First-principles data

Formula & Space group & Functional & Result \\
\hline
tetragonal AlGa3Pt4Ca2 & P-4m2, No. 115 & r²SCAN & nearest neighbours (Pt–Ga) 2.50 Å; nearest neighbours (Pt–Al) 2.53 Å; nearest neighbours (Ca–Ga) 3.17 Å \\
V6PdSn & Pm-3 & r²SCAN & nearest neighbours (V–V) 2.38 Å; nearest neighbours (V–Pd) 2.73 Å; nearest neighbours (V–Sn) 2.76 Å \\
hexagonal InZr4C2P & P-6m2, No. 187 & r²SCAN & nearest neighbours (Zr–C) 2.31 Å; nearest neighbours (Zr–P) 2.66 Å; nearest neighbours (Zr–In) 3.17 Å \\
AgMgSnSe4 & Imma & r²SCAN+rVV10 & nearest neighbours (Ag–Se) 2.54 Å; nearest neighbours (Sn–Se) 2.65 Å; nearest neighbours (Mg–Se) 2.69 Å \\
rhombohedral BaLi4As2 & R-3m, No. 166 & r²SCAN & nearest neighbours (Li–As) 2.60 Å; nearest neighbours (Ba–As) 3.44 Å \\
tetragonal SnZnTl2Se4 & I-42m, No. 121 & r²SCAN+rVV10 & nearest neighbours (Zn–Se) 2.50 Å; nearest neighbours (Sn–Se) 2.55 Å; nearest neighbours (Tl–Tl) 3.30 Å \\
MgCoRu2C & P4/mmm & r²SCAN & nearest neighbours (Co–C) 1.90 Å; nearest neighbours (Ru–C) 2.02 Å; nearest neighbours (Mg–Ru) 2.77 Å \\
Pb2YbSbO6 & C2/m & r²SCAN & nearest neighbours (Sb–O) 1.98 Å; nearest neighbours (Yb–O) 2.19 Å; nearest neighbours (Pb–O) 2.59 Å \\
tetragonal LaCaSr & P4/nmm, No. 129 & r²SCAN & nearest neighbours (La–La) 3.72 Å; nearest neighbours (Ca–La) 3.92 Å; nearest neighbours (Sr–Sr) 3.98 Å \\
rhombohedral Ir3FeBa2O12 & R-3m, No. 166 & r²SCAN & nearest neighbours (Fe–O) 1.83 Å; nearest neighbours (Ir–O) 1.89 Å; nearest neighbours (Ba–O) 2.86 Å \\
orthorhombic MnCuAs (copper manganese arsenide) & Pnma, No. 62 & r²SCAN & nearest neighbours (Cu–As) 2.44 Å; nearest neighbours (Mn–As) 2.56 Å \\
Au4In3Sn & I4/mmm & r²SCAN & nearest neighbours (Au–In) 2.83 Å; nearest neighbours (Au–Sn) 2.83 Å \\